Mg2In4GaSn [P4/mmm] by PBE → unit-cell volume 196.4 Å³, number of formula units Z 1, volume per atom 24.55 Å³
MgSO4 (magnesium sulfate) [F-43m] by r2SCAN → conventional cell volume (24 atoms) 470.2 Å³, volume per atom 19.59 Å³
Mg3HfTi2Ag6 [Cmmm] by PBEsol → conventional cell volume 420.5 Å³, number of formula units Z 2
Al3TiN4 [P-43m] by r2SCAN → unit-cell volume 87.68 Å³, number of formula units Z 1
Hf6Pd7Al16 [Fm-3m] by r2SCAN → volume of the conventional unit cell (Z = 4) 1866 Å³, volume per atom 16.09 Å³
A-type Y2O3 [P-3m1] by SevenNet-l3i5 (machine-learned potential) → conventional cell volume 69.66 Å³, number of formula units Z 1
Mg2Cd5FeSn4O16 [P2] by r2SCAN+U → unit cell volume (28 atoms) 366.0 Å³
LiBa4B3N6 [Im-3m] by HSE06 → unit cell volume (28 atoms) 482.8 Å³
AgSnF6 [P-1] by r2SCAN → volume of the conventional unit cell 116.2 Å³, number of atoms in the cell 8
Lu2Ru3Zn [P6_3/mmc] by r2SCAN → unit cell volume (12 atoms) 205.9 Å³
Hf2TiN3 [P-3m1] by PBE → unit-cell volume 132.1 Å³, number of formula units Z 2
C2H6Hg [P2_1/c] by PET-MAD-S 1.6+D3(BJ) (machine-learned potential) (remark: doubtful: it relaxed to a cell whose proportions differ from the given one's by over 8%) → unit cell volume 192.0 Å³, number of formula units Z 2, volume per atom 10.67 Å³